Simulation summary

Q: What does r²SCAN give for Mg2Au5Ga (I4/mmm, #139)?
A: The permittivity at 633 nm (ε1) is -22 and the permittivity at 633 nm (ε2) is 12.

Q: What does r²SCAN give for BaMgAu2 (Pnma)?
A: The permittivity at 633 nm (ε1) is -9.2 and the permittivity at 633 nm (ε2) is 12.

Q: What does r²SCAN give for TiCu9 (C2/m, #12)?
A: The permittivity at 633 nm (ε1) is -6.8 and the permittivity at 633 nm (ε2) is 31.

Q: What does r²SCAN give for Pd4Cu3In (P4/mmm, #123)?
A: The permittivity at 633 nm (ε1) is -8.2 and the permittivity at 633 nm (ε2) is 18.